DFT results

tetragonal ordered Cd0.2Zn0.8Se in I-4m2, Zn hopping between interstitial positions, ion charge: 2, path: the easiest by r2SCAN on a learned potential's paths => diffusion barrier 0.65 eV
ordered zinc-blende In0.5Ga0.5As, Ti hopping between interstitial positions, +2 charge state, unpaired electrons: 2 by DFT (r2SCAN) => migration energy for two-dimensional diffusion in the (0 0 1) plane 0.92 eV, upper bound for the barrier height of long-range 3-D migration 1.10 eV
ZnSe, Ge migration by the interstitial mechanism, zinc-blende, charge 0 by RPA+ on HSE06's orbitals (remark: this method missed its lab check) => three-dimensional diffusion barrier 0.56 eV
thortveitite-type Lu2Si2O7, Lu vacancy (V_Lu) diffusion, ion charge: 3, path: the easiest by r2SCAN on a learned potential's paths => diffusion barrier 1.48 eV
monoclinic HfO2, vanadium hopping between interstitial positions, +2 charge state, unpaired electrons: 3 by hybrid DFT (HSE06) => migration energy along [1 0 1] 2.62 eV
triclinic Ca1 Ge2 O5 in P-1, Ca vacancy (V_Ca) diffusion, ion charge: 2, path: the easiest by r2SCAN on a learned potential's paths => diffusion barrier 3.24 eV
GaSb in F-43m, Zn migration by the interstitial mechanism, zinc-blende, charge 0 by hybrid DFT (HSE06) (remark: At the lowest form or the saddle a carrier is only weakly bound, and spreads over much of the supercell) => three-dimensional migration energy 1.57 eV
hexagonal La2O3, diffusion of the N_O-V_O complex, +1 charge state by CCSD(T) embedded in RPA+ (remark: this method missed its lab check) => barrier height for (0 0 1) in-plane migration 0.82 eV